First-principles data

According to r2SCAN+rVV10, the monoclinic Au3F8 (10-1) surface [P2_1/c, monoclinic] (top layer F, then AuF2, F and Au) has a surface relaxation Δz of the outer F atoms (relative to the slab center, outward positive) of 0.22 Å.